Computed values

## rock-salt BaTe (Fm-3m), +1% biaxial strain in the (110) plane
HSE06@PBE results
calculated band gap: 2.2 eV

## Cu (Fm-3m)
DFT (PBEsol) results
Hill-averaged Poisson ratio: 0.340
longitudinal sound speed in the polycrystalline material: 5.125 km s⁻¹
transverse acoustic velocity v<sub>T</sub> in polycrystalline form: 2.522 km s⁻¹
elastic-constant Debye temperature T<sub>D</sub>: 375.2 K
experiment: Poisson's ratio = 0.35 (annealed), longitudinal speed of sound = 4660 m/s (sheet, grade M-1, acoustic wave velocities), transverse speed of sound = 2243 m/s (polycrystal, unstressed, polarized parallel to later stress axis, EMAR), Debye temperature = 315 K (fcc, mean value)

## NaSbN<sub>2</sub> (R-3m)
DFT-LDA results
m<sub>e</sub>*: 0.18 m₀

## Au2AgSn (P-6m2), (11-20) surface, 8.3 Å film
PET-OMAD-S (machine-learned potential) results
specific surface energy: 0.6 J/m2

## HgMgBaAs<sub>2</sub> (P3m1)
r2SCAN+rVV10 results
density: 6.32 g cm⁻³
energy relative to competing phases: 7 meV atom⁻¹
atomization energy per atom: 3.05 eV atom⁻¹

## beta-Bi<sub>2</sub>O<sub>3</sub>
r2SCAN meta-GGA results
formation energy from the elements: -1.3 eV atom⁻¹
experiment: Bi2O3 (P21/c): formation enthalpy = -135.5 kcal/mol, or -1.175 eV/atom

## antifluorite Na<sub>2</sub>Se
HSE06@PBE results
calculated band gap: 2.9 eV

## Zn<sub>2</sub>Tl<sub>3</sub>F<sub>7</sub> (R3m)
r2SCAN meta-GGA results
magnetic moment per atom: 0.0 μ_B/atom